Compound & Space group & Method & Remark & Result \\
\hline
monoclinic BiZnBa$_{2}$P & P2$_{1}$/m & HSE06+SOC & - & intrinsic Seebeck coefficient along the direction of highest electrical conductivity at 600 K 406 μV K⁻¹; intrinsic Seebeck coefficient along the direction of highest electrical conductivity at 900 K 265 μV K⁻¹; Seebeck coefficient S of the undoped material at 600 K along the axis of second-highest conductivity -129 μV K⁻¹; Seebeck coefficient S of the undoped material at 900 K along the axis of second-highest conductivity -77 μV K⁻¹; intrinsic thermopower along the third most conductive direction at 900 K -87 μV K⁻¹ \\
TiP-type HfAs & - & HSE06+SOC & - & intrinsic Seebeck coefficient at 300 K -21 μV K⁻¹; intrinsic Seebeck coefficient at 600 K -28 μV K⁻¹; intrinsic Seebeck coefficient at 900 K -29 μV K⁻¹ \\
Ag2GeS3 & Cmc21 & HSE06+SOC & - & thermoelectric power of the undoped crystal parallel to the a axis at 900 K -511 μV K⁻¹; thermoelectric power of the undoped crystal parallel to the b axis at 900 K -718 μV K⁻¹; intrinsic Seebeck coefficient along the c axis at 900 K -719 μV K⁻¹ \\
hexagonal MoWSe$_{4}$ & P-6m2 & HSE06+SOC & - & thermoelectric power of the undoped crystal parallel to the a axis at 900 K 27 μV K⁻¹; intrinsic Seebeck coefficient along the c axis at 600 K -862 μV K⁻¹; intrinsic Seebeck coefficient along the c axis at 900 K -676 μV K⁻¹ \\
rhombohedral As$_{2}$SeS$_{2}$ & R-3m & r²SCAN+SOC & The undoped crystal's own electrons and holes change the coefficient by 10 μV/K or more up to 10¹⁹ per cm³ at 900 K, and the second set's often at heavier doping and lower temperature too. Those values hang on the gap, and on giving electrons and holes the same relaxation time. r2SCAN usually makes a gap too narrow. HSE06 gives these bands a gap of 1.16 eV & thermoelectric power of the undoped crystal parallel to the a axis at 600 K -292 μV K⁻¹; thermoelectric power of the undoped crystal parallel to the a axis at 900 K -183 μV K⁻¹; intrinsic Seebeck coefficient along the c axis at 600 K 556 μV K⁻¹; intrinsic Seebeck coefficient along the c axis at 900 K 289 μV K⁻¹ \\
tetragonal CdCu$_{2}$GeTe$_{4}$ & I-42m & r²SCAN+SOC & The undoped crystal's own electrons and holes change the coefficient by 10 μV/K or more up to 10¹⁹ per cm³ at 300 K, up to 10²⁰ at 600 K and up to 10²⁰ at 900 K, and the second set's often at heavier doping and lower temperature too. Those values, of which some even have their sign reversed, hang on the gap, and on giving electrons and holes the same relaxation time. r2SCAN usually makes a gap too narrow. HSE06 gives these bands a gap of 0.48 eV & intrinsic Seebeck coefficient at 300 K -48 μV K⁻¹; intrinsic Seebeck coefficient at 600 K -42 μV K⁻¹; intrinsic Seebeck coefficient at 900 K -27 μV K⁻¹ \\
orthorhombic Ge$_{5}$Te$_{4}$S & Imm2 & r²SCAN+SOC & The undoped crystal's own electrons and holes change the coefficient by 10 μV/K or more up to 10¹⁹ per cm³ at 600 K and up to 10¹⁹ at 900 K, and the second set's often at heavier doping and lower temperature too. Those values hang on the gap, and on giving electrons and holes the same relaxation time. r2SCAN usually makes a gap too narrow. HSE06 gives these bands a gap of 0.47 eV & intrinsic Seebeck coefficient at 300 K 268 μV K⁻¹; intrinsic Seebeck coefficient at 600 K 155 μV K⁻¹; intrinsic Seebeck coefficient at 900 K 102 μV K⁻¹ \\
orthorhombic RhBa$_{4}$SbO$_{8}$ & Cmmm & r²SCAN+SOC & The undoped crystal's own electrons and holes change the coefficient by 10 μV/K or more up to 10¹⁹ per cm³ at 600 K and up to 10²⁰ at 900 K, and the second set's often at heavier doping and lower temperature too. Those values, of which some even have their sign reversed, hang on the gap, and on giving electrons and holes the same relaxation time. r2SCAN usually makes a gap too narrow. HSE06 gives these bands a gap of 1.84 eV & thermoelectric power of the undoped crystal parallel to the a axis at 300 K -607 μV K⁻¹; thermoelectric power of the undoped crystal parallel to the a axis at 600 K -388 μV K⁻¹; thermoelectric power of the undoped crystal parallel to the a axis at 900 K -304 μV K⁻¹; thermoelectric power of the undoped crystal parallel to the b axis at 300 K 956 μV K⁻¹; thermoelectric power of the undoped crystal parallel to the b axis at 600 K 567 μV K⁻¹; thermoelectric power of the undoped crystal parallel to the b axis at 900 K 417 μV K⁻¹ \\
tetragonal calcium dicarbide (CaC$_{2}$) & I4/mmm & r²SCAN+SOC & - & intrinsic Seebeck coefficient at 900 K -708 μV K⁻¹ \\
ScInSe2 & R3m & r²SCAN+SOC & The undoped crystal's own electrons and holes change the coefficient by 10 μV/K or more up to 10¹⁹ per cm³ at 300 K, up to 10¹⁹ at 600 K and up to 10²⁰ at 900 K, and the second set's often at heavier doping and lower temperature too. Those values, of which some even have their sign reversed, hang on the gap, and on giving electrons and holes the same relaxation time. r2SCAN usually makes a gap too narrow. HSE06 gives these bands a gap of 0.36 eV & thermoelectric power of the undoped crystal parallel to the a axis at 300 K -90 μV K⁻¹; thermoelectric power of the undoped crystal parallel to the a axis at 600 K -80 μV K⁻¹; thermoelectric power of the undoped crystal parallel to the a axis at 900 K -66 μV K⁻¹; intrinsic Seebeck coefficient along the c axis at 300 K 57 μV K⁻¹; intrinsic Seebeck coefficient along the c axis at 600 K 48 μV K⁻¹; intrinsic Seebeck coefficient along the c axis at 900 K 58 μV K⁻¹ \\
LaInOSe2 & P4/nmm & r²SCAN+SOC & The undoped crystal's own electrons and holes change the coefficient by 10 μV/K or more up to 10¹⁸ per cm³ at 900 K, and the second set's often at heavier doping and lower temperature too. Those values hang on the gap, and on giving electrons and holes the same relaxation time. r2SCAN usually makes a gap too narrow. HSE06 gives these bands a gap of 1.59 eV & thermoelectric power of the undoped crystal parallel to the a axis at 600 K -67 μV K⁻¹; thermoelectric power of the undoped crystal parallel to the a axis at 900 K -95 μV K⁻¹; intrinsic Seebeck coefficient along the c axis at 600 K -341 μV K⁻¹; intrinsic Seebeck coefficient along the c axis at 900 K -333 μV K⁻¹ \\
tetragonal SnZnCuAgTe$_{4}$ & I-4 & HSE06+SOC & - & intrinsic Seebeck coefficient at 300 K -252 μV K⁻¹; intrinsic Seebeck coefficient at 600 K -122 μV K⁻¹; intrinsic Seebeck coefficient at 900 K -77 μV K⁻¹ \\